Simulation summary

rVV10 predicts that ZrCl2 (zirconium chloride) (#42) has a volume of the conventional unit cell of 265.4 Å³ and a number of formula units Z of 4. r2SCAN+D4 predicts that Sc2TaS6 (P-31m) has a volume of the conventional unit cell (Z = 1) of 191.3 Å³. r2SCAN meta-GGA predicts that SrBi2HfO6 (strontium bismuth hafnium oxide) (#146) has a volume of the conventional unit cell (hexagonal axes) of 471.9 Å³, a number of atoms in the cell of 30 and a volume per atom of 15.73 Å³. r2SCAN+rVV10 predicts that the Nb-Au compound Nb6Au7 (#166) has a volume of the conventional unit cell (hexagonal axes) of 689.2 Å³ and a number of atoms in the cell of 39. r2SCAN meta-GGA gives Ti2TaFe4Ru2Ge3 (I4/mmm) a volume of the conventional unit cell (24 atoms) of 310.1 Å³. DFT-LDA gives SnGeSe3S (Pm) a volume of the conventional unit cell of 134.7 Å³, a number of atoms in the cell of 6 and a volume per atom of 22.45 Å³. PBE0 gives Cd4As2I3 (#205) a volume of the conventional unit cell (Z = 8) of 2285 Å³. HISS gives Ta3Pt4 (I4/mmm) a volume of the conventional unit cell of 227.5 Å³ and a number of formula units Z of 2. GGA-PBE gives Na2PbNP (P4/mmm) a volume of the conventional unit cell (Z = 1) of 99.09 Å³ and a volume per atom of 19.82 Å³. r2SCAN meta-GGA gives La3IrPt (C2/m) a volume of the conventional unit cell (20 atoms) of 621.6 Å³. AM05 gives ordered Zn0.5Cd0.5Se0.5Te0.25S0.25 (#1) a volume of the conventional unit cell of 207.0 Å³ and a number of atoms in the cell of 8. MACE-MPA-0 (machine-learned potential) gives SrGa2 (P6/mmm) a volume of the conventional unit cell (Z = 1) of 78.27 Å³ and a volume per atom of 26.09 Å³. r2SCAN+rVV10 predicts that Tl2CmP2S7 (#12) has a volume of the conventional unit cell (48 atoms) of 1196 Å³. HSE03 gives the Ti-Ir compound TiIr5 (#65) a volume of the conventional unit cell of 169.4 Å³, a number of atoms in the cell of 12 and a volume per atom of 14.11 Å³. r2SCAN meta-GGA gives the Ta-Au-Ni compound TaAu3Ni (#15) a volume of the conventional unit cell of 321.0 Å³ and a number of formula units Z of 4. GGA-PBEsol gives Be2SiCN4 (I212121) a volume of the conventional unit cell (32 atoms) of 239.0 Å³ and a volume per atom of 7.468 Å³. r2SCAN meta-GGA gives WO3 (tungsten oxide) (#164) a volume of the conventional unit cell (Z = 6) of 342.7 Å³. r2SCAN meta-GGA gives Nb4Mo9N14 (niobium molybdenum nitride) (#176) a volume of the conventional unit cell (Z = 2) of 569.7 Å³. r2SCAN meta-GGA gives the Li-Sr-Cd compound LiSrCd4 (#191) a volume of the conventional unit cell (Z = 1) of 153.5 Å³. r2SCAN meta-GGA gives Ti8GaC4 (titanium gallium carbide) (#87) a volume of the conventional unit cell (Z = 2) of 346.3 Å³. r2SCAN+rVV10 predicts that TiCo2Se3 (titanium cobalt selenide) (#11) has a volume of the conventional unit cell (Z = 2) of 234.8 Å³. HSE06 hybrid DFT gives Cs2PdF5 (cesium palladium fluoride) (#123) a volume of the conventional unit cell (8 atoms) of 183.4 Å³ and a volume per atom of 22.93 Å³. HSE06 hybrid DFT gives the La-Rh-Fe-Bi compound La2Rh4FeBi3 (#115) (remark: not the ground state) a volume of the conventional unit cell (Z = 1) of 219.7 Å³. GGA-PBEsol predicts that TiNb2TaO8 (titanium niobium tantalum oxide) (#6) has a volume of the conventional unit cell of 136.5 Å³ and a number of formula units Z of 1. r2SCAN meta-GGA predicts that the Ba-Ca-Mg compound BaCaMg17 (#160) has a volume of the conventional unit cell (hexagonal axes, 57 atoms) of 1471 Å³. optB86b-vdW gives BaPt2BAs (#107) a volume of the conventional unit cell (Z = 2) of 198.6 Å³ and a volume per atom of 19.86 Å³. r2SCAN meta-GGA gives KScSiSe2S2 (#4) a volume of the conventional unit cell (Z = 2) of 349.6 Å³. r2SCAN+U+rVV10 gives CsAgCuF5 (cesium silver copper fluoride) (#15) a volume of the conventional unit cell (32 atoms) of 513.9 Å³. r2SCAN meta-GGA predicts that the Ti-Ta-Re compound TiTa4Re11 (#221) has a volume of the conventional unit cell (Z = 1) of 247.8 Å³. SevenNet-0 (machine-learned potential) predicts that Ca4Zr3O10 (calcium zirconium oxide) (#139) has a volume of the conventional unit cell (34 atoms) of 495.8 Å³. r2SCAN+rVV10 predicts that chalcopyrite AgInTe2 has a volume of the conventional unit cell of 535.0 Å³ and a number of atoms in the cell of 16. r2SCAN meta-GGA predicts that CdZn3Se4 (cadmium zinc selenide) (#121) has a volume of the conventional unit cell of 384.0 Å³ and a number of formula units Z of 2.